First-principles data

DFT (PBEsol) predicts that monoclinic KICl [Cm, #8] has a formation energy of -1.32 eV/atom.
DFT-LDA gives tetragonal MoCr8 [I4/mmm, #139] (remark: doubtful: it includes the strain energy of another functional's geometry) a formation energy of 0.06 eV/atom.
r2SCAN meta-GGA gives rhombohedral Ti2NAs [R3m, #160] a formation energy of -1.41 eV/atom.
r2SCAN+rVV10 gives monoclinic TlSbSi2Se6 [C2/c, #15] a formation energy of -0.40 eV/atom.